MACE-MPA-0 (machine-learned potential) gives ScAlN2 (P4/mmm) a cell volume of 40.95 Å³ and a number of atoms in the cell of 4.
PBEsol predicts that NaGaO2 (R-3m) has a cell volume (hexagonal axes, 12 atoms) of 148.3 Å³.